Computed values

FeHfBC (P4/nmm) was studied in r²SCAN, where its energy above the convex hull equals 129 meV per atom, its atomization energy per atom equals 6.78 eV per atom, its total DOS at the Fermi energy equals 0.23 per eV per atom, its bare electronic specific heat coefficient γ equals 2.16 mJ/(mol K²), its volumetric mass density equals 10.11 g/cm³ and its formation energy with SOC equals -0.568 eV per atom.

Within r²SCAN, Mn₄GeSe₈ (F-43m) is found to have a constant-volume heat capacity at 50 K of 121 J/(mol K), a constant-volume heat capacity at 100 K of 228 J/(mol K), a constant-volume heat capacity at 200 K of 294 J/(mol K), a constant-volume heat capacity at 298 K of 309 J/(mol K), a constant-volume heat capacity at 600 K of 321 J/(mol K) and a constant-volume heat capacity at 1000 K of 322 J/(mol K).